First-principles data

S2Se4V3 (P-6m2) / r2SCAN+rVV10 / energy above hull (E_hull) 47 meV per atom / energy of cohesion 4.43 eV/atom / density of states at the Fermi level 0.07 per eV per atom / band value of the electronic specific heat coefficient 1.53 mJ/(mol K²) / crystallographic density Dx 4.89 g/cc
Mg3MnSe4 (Pmn2_1) / r2SCAN+rVV10 / 50 K vibrational entropy 36.8 J/(mol K) / 100 K vibrational entropy 96.8 J/(mol K) / 200 K vibrational entropy 198.4 J/(mol K) / 298 K vibrational entropy 268.8 J/(mol K) / 600 K vibrational entropy 403.2 J/(mol K) / 1000 K vibrational entropy 503.2 J/(mol K)
Bi2FeO6Zn (P4mm) / r2SCAN+U / energy above hull (E_hull) 101 meV per atom / density of states at the Fermi level 0.06 per eV per atom / band value of the electronic specific heat coefficient 1.5 mJ/(mol K²) / crystallographic density Dx 8.16 g/cc / energy of formation including the spin-orbit interaction -1.281 eV/atom
C3W2Yb2 (C2/m) / r²SCAN / energy above hull (E_hull) 0.0 meV per atom / energy of cohesion 6.39 eV/atom / density of states at the Fermi level 1.03 per eV per atom / band value of the electronic specific heat coefficient 17.01 mJ/(mol K²) / crystallographic density Dx 12.14 g/cc / energy of formation including the spin-orbit interaction -0.287 eV/atom
SeZn (R3m) / r²SCAN / 50 K vibrational entropy 9.6 J/(mol K) / 100 K vibrational entropy 26.6 J/(mol K) / 200 K vibrational entropy 54.2 J/(mol K) / 298 K vibrational entropy 72.6 J/(mol K) / 600 K vibrational entropy 106.4 J/(mol K) / 1000 K vibrational entropy 131.8 J/(mol K); vs measured: SeZn (F-43m): standard entropy = 16.8 cal/(mol K) (298 K)
Gd2MgIrO6 (P21/c) / r²SCAN / 50 K vibrational entropy 16 J/(mol K) / 100 K vibrational entropy 55 J/(mol K) / 200 K vibrational entropy 137 J/(mol K) / 298 K vibrational entropy 209 J/(mol K) / 600 K vibrational entropy 361 J/(mol K) / 1000 K vibrational entropy 484 J/(mol K)
NbCo6Ti5 (Cmmm) / PBEsol+DMFT / Sommerfeld parameter γ 77.16 mJ/(mol K²)
Hf2RhPt (Cmcm) / r²SCAN / energy above hull (E_hull) 23 meV per atom / energy of cohesion 7.02 eV/atom / density of states at the Fermi level 0.43 per eV per atom / band value of the electronic specific heat coefficient 4.04 mJ/(mol K²) / crystallographic density Dx 14.98 g/cc / energy of formation including the spin-orbit interaction -1.065 eV/atom
La4RhBr5 (C2/m) / r2SCAN+rVV10 / energy above hull (E_hull) 9 meV per atom / energy of cohesion 4.78 eV/atom / density of states at the Fermi level 0.13 per eV per atom / band value of the electronic specific heat coefficient 3.0 mJ/(mol K²) / crystallographic density Dx 5.68 g/cc
La3Co4Ge4 (I-43m) / r²SCAN / energy above hull (E_hull) 40 meV per atom / energy of cohesion 4.75 eV/atom / density of states at the Fermi level 0.43 per eV per atom / band value of the electronic specific heat coefficient 11.1 mJ/(mol K²) / crystallographic density Dx 7.60 g/cc
BaIn2S2Se2 (Cccm) / r2SCAN+rVV10 / constant-volume heat capacity at 50 K 67.9 J/(mol K) / constant-volume heat capacity at 100 K 118.3 J/(mol K) / constant-volume heat capacity at 200 K 154.7 J/(mol K) / constant-volume heat capacity at 298 K 165.2 J/(mol K) / constant-volume heat capacity at 600 K 172.2 J/(mol K) / constant-volume heat capacity at 1000 K 173.6 J/(mol K)
B3Cr3Rh (Cmcm) / r²SCAN / energy above hull (E_hull) 110 meV per atom / energy of cohesion 5.20 eV/atom / density of states at the Fermi level 0.32 per eV per atom / band value of the electronic specific heat coefficient 5.18 mJ/(mol K²) / crystallographic density Dx 7.08 g/cc
non-crystalline Hf18.9La14.8Al4.2O54.1N8.1 / r2SCAN+rVV10 (remark: a learned potential made the glass) / vibrational entropy S_vib at room temperature 2.68 k_B per atom / zero-point energy per atom 62.7 meV per atom
Sc2InGaN4 (Cmmm) / r²SCAN / orientation-averaged linear thermal expansion coefficient αL(300 K) 11.50 10⁻⁶/K / mode-averaged Grüneisen parameter at room temperature 2.363 / molar heat capacity at constant pressure and 300 K 162.48 J/(mol K) / entropy S at T = 298.15 K 157.76 J/(mol K)
Ag3SnTe2 (C2/m) / r2SCAN+rVV10 / energy above hull (E_hull) 130 meV per atom / energy of cohesion 3.01 eV/atom / density of states at the Fermi level 0.07 per eV per atom / band value of the electronic specific heat coefficient 0.96 mJ/(mol K²) / crystallographic density Dx 7.04 g/cc / energy of formation including the spin-orbit interaction -0.002 eV/atom
Co2Si2Th (I4/mmm), double counting: fixed, bands: r2scan, kelvin: 600 / r2SCAN+DMFT at 600 K with a fixed double counting / minimum of the magnetic-ion character at the VBM and at the CBM (DMFT, 0 if gapless or if the gap is set by a wide band) 0.00 % / electronic heat capacity coefficient by DMFT 25.5 mJ/(mol K²)